With r2SCAN, we obtain for Na2Mn(SO4)F2 (space group P-1) an enthalpy of formation of -2.23 eV per atom.
Calculations on Ag2KNbS4 (space group Ama2) with HSEsol yield an enthalpy of formation of -0.83 eV per atom.
Calculations on AgNaO6Ta2 (space group R-3) with r2SCAN yield an enthalpy of formation of -2.54 eV per atom.
Calculations on BaBiI (space group P4/nmm) with r2SCAN+rVV10 yield an enthalpy of formation of -1.49 eV per atom.
With r2SCAN+rVV10, we obtain for MoN2Sc (space group P63/mmc) an enthalpy of formation of -1.31 eV per atom.
With r2SCAN, we obtain for Au4Ti5N4 (space group R-3m) an enthalpy of formation of -1.29 eV per atom.
Calculations on BCNa (space group P63/mmc) with r2SCAN+rVV10 yield an enthalpy of formation of -0.13 eV per atom.
With r2SCAN+rVV10, we obtain for CaSb3O4Br3 (space group I4mm) an enthalpy of formation of -1.59 eV per atom.
Calculations on BrGeH3 (space group P21/c) with r2SCAN+D4 yield an enthalpy of formation of -0.13 eV per atom.
With r2SCAN+rVV10, we obtain for Ga3Ir2 (space group P-3m1) an enthalpy of formation of -0.40 eV per atom.
With HSE06, we obtain for Na2AuSb (space group Cmcm) an enthalpy of formation of -0.51 eV per atom.
With r2SCAN, we obtain for rhodium diselenide (space group P-3m1) an enthalpy of formation of -0.44 eV per atom.
With r2SCAN, we obtain for Hg2AuTaF6 (space group P-31m) an enthalpy of formation of -2.37 eV per atom.
With r2SCAN, we obtain for Cs2NaO4Rb (space group C2) an enthalpy of formation of -1.09 eV per atom.
Calculations on BaC3Pt (space group R-3m) with r2SCAN yield an enthalpy of formation of -0.38 eV per atom.
With PBE, we obtain for BaIr3Zn2 (space group P6/mmm) an enthalpy of formation of -0.18 eV per atom.
Calculations on Mg2Rh (space group I4/mmm) with r2SCAN yield an enthalpy of formation of -0.43 eV per atom.
Calculations on BaClSb (space group P4/nmm) with r2SCAN yield an enthalpy of formation of -1.91 eV per atom.
With PBE, we obtain for CN2Ti2V (space group I4mm) (remark: doubtful: it includes the strain energy of another functional's geometry) an enthalpy of formation of -1.22 eV per atom.
With PBE, we obtain for PtScZr (space group Fddd) an enthalpy of formation of -0.81 eV per atom.
With HSE06, we obtain for LaOSbSe2 (space group P21/m) an enthalpy of formation of -1.79 eV per atom.
Calculations on CrSi (space group Pm-3m) (no spin) with PBE yield an enthalpy of formation of -0.02 eV per atom. As measured, CrSi (P213) has a formation enthalpy of -53.3 kJ/mol (298 K, Knudsen effusion mass spectrometry).
Calculations on CaMn2Cl6 (space group C2/m) with r2SCAN+rVV10 yield an enthalpy of formation of -2.03 eV per atom.
Calculations on As3CsMn4 (space group P63/mmc) with r2SCAN+rVV10 yield an enthalpy of formation of -0.51 eV per atom.